Simulation summary

Calculations on Li3NiFe4O8 [C2/m] with r²SCAN+U yield a largest site-resolved magnetic moment of 3.97 μB, a magnetization of 0.87 T and an energy of the lowest non-ferromagnetic order relative to the ferromagnetic state of -43 meV per magnetic atom.
Calculations on Ag2CuMgCl6 (silver copper magnesium chloride) [P1, triclinic] with HSE06 yield a theoretical bandgap energy of 1.9 eV.
With r²SCAN+SOC, we obtain for electrons in C20H12FeN8Pd [P-1, triclinic] (remark: The undoped crystal's own electrons and holes change the coefficient by 10 μV/K or more up to 10¹⁸ per cm³ at 900 K, and the second set's often at heavier doping and lower temperature too. Those values hang on the gap, and on giving electrons and holes the same relaxation time. r2SCAN usually makes a gap too narrow; The electrons are so heavy that they may hop rather than move in bands, which the calculation assumes) an absolute Seebeck coefficient S(T = 600 K) at doping level N = 1e+18 cm⁻³ of -739 μV K⁻¹, an absolute Seebeck coefficient S(T = 600 K) at doping level N = 1e+19 cm⁻³ of -540 μV K⁻¹, an absolute Seebeck coefficient S(T = 600 K) at doping level N = 1e+20 cm⁻³ of -340 μV K⁻¹ and an absolute Seebeck coefficient S(T = 600 K) at doping level N = 1e+21 cm⁻³ of -124 μV K⁻¹.
With r²SCAN+rVV10, we obtain for C9H8F7NSi [P-1, triclinic] an energy above the hull (EAH) of 443 meV atom⁻¹, an E_coh of 4.74 eV atom⁻¹ and a calculated density of 1.83 g/cc.
Calculations on Na3Sc3UTe8 (sodium scandium uranium telluride) [R-3m, rhombohedral] with r²SCAN+rVV10 yield a number of electrons in occupied 3d states per Sc atom of 1.7, a number of electrons in occupied 6d states per U atom of 2.5, a number of electrons in occupied 5f states per U atom of 2.9, a mean energy of the filled uranium 5f states measured from the valence band edge of -0.77 eV, a number of electrons in occupied 5s states per Te atom of 1.8 and a mean energy of the filled tellurium 5s states measured from the valence band edge of -10.75 eV.
Calculations on L12 MnPd3 [Pm-3m, cubic] with r²SCAN yield an intraband plasma frequency of 4.12 eV, an rms band velocity at the Fermi level of 3.51 ×10⁵ m/s and a resistivity–mean free path product (ρλ) of 12.8 ×10⁻¹⁶ Ω m².
Calculations on a film of Cu3VSe4 (110) [P-43m] on CeO2 (110) [Fm-3m] with r²SCAN+rVV10 yield a shortest nearest-neighbor distance across the interface of 2.00 Å.
Calculations on GeSiCSn [P-4m2] with HSE06 yield an enthalpy of formation of 0.6 eV atom⁻¹.
Calculations on Cs2Sn2Br3Cl2I [Amm2] with PBEsol (remark: doubtful: the cell and its end members may not have kept one structure) yield an enthalpy of mixing ΔH_mix from the Amm2 end members Cs2Sn2Cl5I and Cs2Sn2Br5I of 2.691 meV atom⁻¹.
With r²SCAN, we obtain for ZrNiZn11 [C2/m] a density of states at the Fermi energy of 0.29 per eV per atom.
Calculations on SmEuCuS3 (samarium europium copper sulfide) [Pnma, orthorhombic] with r²SCAN yield an absolute value of the nuclear quadrupole coupling constant of copper of 5.24 MHz and a highest nuclear quadrupole resonance frequency of copper of 2.62 MHz.
With r²SCAN, we obtain for PdCu5 intermetallic [C2/m, monoclinic] a Pd 4d partial density of states at the Fermi level per eV per Pd atom of 0.21 and a Cu 3d partial density of states at the Fermi level per eV per Cu atom of 0.11.